Crystal	Space group	Case	Method	Result
cubic Sr₆Sn₂NF	Fm3̄m	-	r2SCAN+rVV10	lattice thermal conductivity along the most conductive direction at 300 K (BTE, r2SCAN) 1.72 W m-1 K-1
tetragonal MgSb₂	I4₁22	temperature: 300	r2SCAN+rVV10	lattice thermal conductivity along the most conductive direction at 300 K (BTE, r2SCAN) 4.25 W m-1 K-1; mean κ_lat at 300 K with no phonon–isotope scattering (r2SCAN phonon BTE) 3.53 W m-1 K-1; four-phonon scattering fraction for heat-carrying modes at 300 K from the Boltzmann transport equation with r2SCAN 11.2 %; cutoff MFP giving half of the total lattice thermal conductivity at 300 K by the BTE with the r2SCAN meta-GGA 53.0 nm; a-axis lattice thermal conductivity at 300 K (r2SCAN, phonon BTE) 3.11 W m-1 K-1; lattice contribution to the thermal conductivity along b at 300 K (Boltzmann transport, r2SCAN meta-GGA) 3.11 W m-1 K-1
monoclinic YScO₂(O₂)	C2/m	-	DFT-r2SCAN	lattice thermal conductivity along the most conductive direction at 300 K (BTE, r2SCAN) 14.62 W m-1 K-1
GaAl3As4	I-42m	temperature: 300	DFT-r2SCAN	lattice thermal conductivity along the most conductive direction at 300 K (BTE, r2SCAN) 47.80 W m-1 K-1; mean κ_lat at 300 K with no phonon–isotope scattering (r2SCAN phonon BTE) 47.96 W m-1 K-1; four-phonon scattering fraction for heat-carrying modes at 300 K from the Boltzmann transport equation with r2SCAN 10.0 %; cutoff MFP giving half of the total lattice thermal conductivity at 300 K by the BTE with the r2SCAN meta-GGA 357.0 nm; a-axis lattice thermal conductivity at 300 K (r2SCAN, phonon BTE) 47.80 W m-1 K-1; lattice contribution to the thermal conductivity along b at 300 K (Boltzmann transport, r2SCAN meta-GGA) 47.80 W m-1 K-1
monoclinic La₂O(CN₂)₂	C2/c	-	DFT-r2SCAN	lattice thermal conductivity along the most conductive direction at 300 K (BTE, r2SCAN) 3.75 W m-1 K-1
tetragonal MgBeS₂	I4̄2d	temperature: 300, grain: 20	r2SCAN+rVV10	lattice thermal conductivity along the most conductive direction at 300 K (BTE, r2SCAN) 25.49 W m-1 K-1; mean κ_lat at 300 K with no phonon–isotope scattering (r2SCAN phonon BTE) 24.96 W m-1 K-1; four-phonon scattering fraction for heat-carrying modes at 300 K from the Boltzmann transport equation with r2SCAN 5.8 %; cutoff MFP giving half of the total lattice thermal conductivity at 300 K by the BTE with the r2SCAN meta-GGA 94.3 nm; a-axis lattice thermal conductivity at 300 K (r2SCAN, phonon BTE) 25.49 W m-1 K-1; lattice contribution to the thermal conductivity along b at 300 K (Boltzmann transport, r2SCAN meta-GGA) 25.49 W m-1 K-1
orthorhombic Cu₃VTe₂Se₂	Cmm2	-	r2SCAN+rVV10	lattice thermal conductivity along the most conductive direction at 300 K (BTE, r2SCAN) 7.20 W m-1 K-1
GaAs	-	-	DFT-r2SCAN	lattice thermal conductivity along the most conductive direction at 300 K (BTE, r2SCAN) 44.30 W m-1 K-1; increase in κ_L from natural abundance to isotopically pure at 300 K in r2SCAN 2.35 %
tetragonal Be₂PtS₃	P4̄m2	-	DFT-r2SCAN	lattice thermal conductivity along the most conductive direction at 300 K (BTE, r2SCAN) 60.24 W m-1 K-1
SrLu2O4	Cmcm	-	DFT-r2SCAN	lattice thermal conductivity along the most conductive direction at 300 K (BTE, r2SCAN) 12.42 W m-1 K-1
monoclinic In₃AsSe₃	Cm	-	r2SCAN+rVV10	lattice thermal conductivity along the most conductive direction at 300 K (BTE, r2SCAN) 3.46 W m-1 K-1
trigonal KAl₃SnP₄	P3m1	-	r2SCAN+rVV10	lattice thermal conductivity along the most conductive direction at 300 K (BTE, r2SCAN) 15.26 W m-1 K-1
monoclinic CdZn₃Sb₈	C2	temperature: 300	DFT-r2SCAN	lattice thermal conductivity along the most conductive direction at 300 K (BTE, r2SCAN) 4.44 W m-1 K-1; mean κ_lat at 300 K with no phonon–isotope scattering (r2SCAN phonon BTE) 4.13 W m-1 K-1; four-phonon scattering fraction for heat-carrying modes at 300 K from the Boltzmann transport equation with r2SCAN 11.4 %; cutoff MFP giving half of the total lattice thermal conductivity at 300 K by the BTE with the r2SCAN meta-GGA 203.9 nm; a-axis lattice thermal conductivity at 300 K (r2SCAN, phonon BTE) 4.44 W m-1 K-1; lattice contribution to the thermal conductivity along b at 300 K (Boltzmann transport, r2SCAN meta-GGA) 4.34 W m-1 K-1
orthorhombic CuHg₂AlTe₄	Pmn2₁	-	r2SCAN+rVV10	lattice thermal conductivity along the most conductive direction at 300 K (BTE, r2SCAN) 1.34 W m-1 K-1
orthorhombic CsBaVO₄	P2₁2₁2₁	temperature: 300	DFT-r2SCAN	lattice thermal conductivity along the most conductive direction at 300 K (BTE, r2SCAN) 1.00 W m-1 K-1; mean κ_lat at 300 K with no phonon–isotope scattering (r2SCAN phonon BTE) 0.86 W m-1 K-1; four-phonon scattering fraction for heat-carrying modes at 300 K from the Boltzmann transport equation with r2SCAN 15.7 %; cutoff MFP giving half of the total lattice thermal conductivity at 300 K by the BTE with the r2SCAN meta-GGA 8.3 nm; a-axis lattice thermal conductivity at 300 K (r2SCAN, phonon BTE) 0.74 W m-1 K-1; lattice contribution to the thermal conductivity along b at 300 K (Boltzmann transport, r2SCAN meta-GGA) 1.00 W m-1 K-1